Simulation summary

## Ti6FeCo [I4/mmm]
r²SCAN results
volume-normalized absorption cross section of a small nanosphere in water (400–700 nm): 12 μm²/μm³
volume-normalized absorption cross section of a small nanosphere in water (700–1350 nm): 5.0 μm²/μm³

## Sr3Au2Al3 [Cmcm, no. 63]
r²SCAN results
volume-normalized absorption cross section of a small nanosphere in water (400–700 nm): 26 μm²/μm³
volume-normalized absorption cross section of a small nanosphere in water (700–1350 nm): 7.0 μm²/μm³

## IrCuGa4 [I4_1/amd, no. 141]
r²SCAN results
volume-normalized absorption cross section of a small nanosphere in water (400–700 nm): 20 μm²/μm³
volume-normalized absorption cross section of a small nanosphere in water (700–1350 nm): 2.4 μm²/μm³

## La2Ni4GaP3 [P-4m2, no. 115]
r²SCAN results
volume-normalized absorption cross section of a small nanosphere in water (400–700 nm): 17 μm²/μm³
volume-normalized absorption cross section of a small nanosphere in water (700–1350 nm): 8.6 μm²/μm³

## La2Ir4GaSb3 [P-4m2, no. 115]
r²SCAN results
volume-normalized absorption cross section of a small nanosphere in water (400–700 nm): 15 μm²/μm³
volume-normalized absorption cross section of a small nanosphere in water (700–1350 nm): 7.0 μm²/μm³

## Nb12RhAu3 [Pmmm, no. 47]
r²SCAN results
volume-normalized absorption cross section of a small nanosphere in water (400–700 nm): 10 μm²/μm³
volume-normalized absorption cross section of a small nanosphere in water (700–1350 nm): 3.0 μm²/μm³

## TiNbIn [C2/m, no. 12]
r²SCAN results
volume-normalized absorption cross section of a small nanosphere in water (400–700 nm): 11 μm²/μm³
volume-normalized absorption cross section of a small nanosphere in water (700–1350 nm): 5.0 μm²/μm³

## Ca2Au3Ga [Pmm2, no. 25]
r²SCAN results
volume-normalized absorption cross section of a small nanosphere in water (400–700 nm): 25 μm²/μm³
volume-normalized absorption cross section of a small nanosphere in water (700–1350 nm): 8.6 μm²/μm³

## CsRh2As2 [I4/mmm, no. 139]
r²SCAN results
volume-normalized absorption cross section of a small nanosphere in water (400–700 nm): 13 μm²/μm³
volume-normalized absorption cross section of a small nanosphere in water (700–1350 nm): 8.3 μm²/μm³

## LiScPtIn [F-43m, no. 216]
r²SCAN results
volume-normalized absorption cross section of a small nanosphere in water (400–700 nm): 10 μm²/μm³
volume-normalized absorption cross section of a small nanosphere in water (700–1350 nm): 11 μm²/μm³

## PdAu2Sn2Sb2 [C2/m, no. 12]
r²SCAN results
volume-normalized absorption cross section of a small nanosphere in water (400–700 nm): 12 μm²/μm³
volume-normalized absorption cross section of a small nanosphere in water (700–1350 nm): 3.3 μm²/μm³

## LaPd8Ga4 [I4/mmm]
r²SCAN results
volume-normalized absorption cross section of a small nanosphere in water (400–700 nm): 18 μm²/μm³
volume-normalized absorption cross section of a small nanosphere in water (700–1350 nm): 5.6 μm²/μm³

## Tm [R-3m]
r²SCAN results
volume-normalized absorption cross section of a small nanosphere in water (400–700 nm): 17 μm²/μm³
volume-normalized absorption cross section of a small nanosphere in water (700–1350 nm): 5.3 μm²/μm³

## CaLaAgGa [F-43m]
r²SCAN results
volume-normalized absorption cross section of a small nanosphere in water (400–700 nm): 25 μm²/μm³
volume-normalized absorption cross section of a small nanosphere in water (700–1350 nm): 7.0 μm²/μm³

## Y2Pt2Al [C2/c, no. 15]
r²SCAN results
volume-normalized absorption cross section of a small nanosphere in water (400–700 nm): 24 μm²/μm³
volume-normalized absorption cross section of a small nanosphere in water (700–1350 nm): 5.1 μm²/μm³

## Hf5Ge2Si2 [Cmce, no. 64]
r²SCAN results
volume-normalized absorption cross section of a small nanosphere in water (400–700 nm): 14 μm²/μm³
volume-normalized absorption cross section of a small nanosphere in water (700–1350 nm): 5.5 μm²/μm³